{"compound": "TiIrRhGa", "space_group": "No. 119", "method": "r2SCAN", "unit-cell edge length a [Å]": 4.090, "lattice parameter c [Å]": 6.777}
{"compound": "Cs3MnCl6", "space_group": "No. 139", "method": "r2SCAN+U+rVV10", "calculated smallest direct gap [eV]": 1.52}
{"compound": "hexagonal perovskite Ba5Ta4O15", "method": "the Bethe-Salpeter equation for an X-ray absorption spectrum (on r2SCAN's bands)", "remark": "at one of O's 3 sites", "BSE absorption cross-section at the first O K-edge peak [Mb]": 2.06}
{"compound": "melilite-type Ba2CoSi2O7", "system": "neutral Co monovacancy, Co-rich regime", "method": "r2SCAN+U", "net magnetic moment change Δμ [μB]": 5}